{"compound": "BaAg2GeS4", "space_group": "I-42m", "method": "r²SCAN+rVV10", "cell volume V (Z = 2) [Å³]": 371.5}
{"compound": "MgBi2O6", "space_group": "P-31m, #162", "method": "HSE", "cell volume V (Z = 1) [Å³]": 115.4}
{"compound": "Y2Os5P2", "space_group": "P4/mmm, #123", "method": "GGA-PBEsol", "cell volume V [Å³]": 142.7, "number of atoms in the cell": 9}
{"compound": "SrAg2Cu", "space_group": "R3m", "method": "MACE-MPA-0 (machine-learned potential)", "cell volume V (hexagonal axes) [Å³]": 289.3, "number of atoms in the cell": 12, "volume per atom [Å³]": 24.11}
{"compound": "CdLaZnIn2", "space_group": "I-4m2, #119", "method": "r²SCAN", "cell volume V [Å³]": 247.4, "number of atoms in the cell": 10}
{"compound": "SrPd2In5", "space_group": "Immm, #71", "method": "MACE-MPA-0 (machine-learned potential)", "cell volume V [Å³]": 390.4, "number of atoms in the cell": 16, "volume per atom [Å³]": 24.40}
{"compound": "Zr2GaSb3", "space_group": "P-4m2, #115", "method": "optB88-vdW", "cell volume V [Å³]": 137.7, "number of atoms in the cell": 6, "volume per atom [Å³]": 22.96}
{"compound": "LaAuCdAs2", "space_group": "P3m1, #156", "method": "r²SCAN", "cell volume V (5 atoms) [Å³]": 123.6}
{"compound": "SrCa2In4O9", "space_group": "R32, #155", "method": "r²SCAN", "cell volume V (hexagonal axes) [Å³]": 678.9, "number of formula units Z": 3}
{"compound": "BaGa2O4", "space_group": "P6322", "method": "GGA-PBE", "cell volume V [Å³]": 230.4, "number of atoms in the cell": 14}
{"compound": "TaNbCN", "space_group": "C2/m, #12", "method": "GGA-PBEsol", "cell volume V (16 atoms) [Å³]": 173.3, "volume per atom [Å³]": 10.83}
{"compound": "BaSr2InO", "space_group": "P4/mmm", "method": "revTPSS", "cell volume V [Å³]": 147.9, "number of atoms in the cell": 5}
{"compound": "NbPF", "space_group": "P-6m2, #187", "method": "optB88-vdW", "cell volume V (Z = 2) [Å³]": 96.20, "volume per atom [Å³]": 16.03}
{"compound": "orthorhombic lead antimonate", "space_group": "Ima2, #46", "method": "GGA-PBEsol", "cell volume V (Z = 4) [Å³]": 620.8, "volume per atom [Å³]": 14.11}
{"compound": "NbMoAs4", "space_group": "P2/m, #10", "method": "PET-OMat-S (machine-learned potential)", "cell volume V (12 atoms) [Å³]": 214.4, "volume per atom [Å³]": 17.87}
{"compound": "YPt5As", "space_group": "P4/mmm, #123", "method": "MACE-MPA-0 (machine-learned potential)", "cell volume V (Z = 1) [Å³]": 121.6}